Simulation summary

* Zr2S in Pnma: r2SCAN mean atomic volume 18.6 A^3/atom
* In2Al3PAs4 in Cm: TM reciprocal of the direction-averaged inverse hole effective mass 0.378 m_0
* TiSnPtSe6 in Cm: HSE06+D3(BJ) (remark: doubtful) conduction-band effective mass 0.47 m_0
* ZnBeS2 in Pmc21: r2SCAN hole effective mass along a 0.36 m_0, hole effective mass along c 1.7 m_0, m*_h,b 1.8 m_0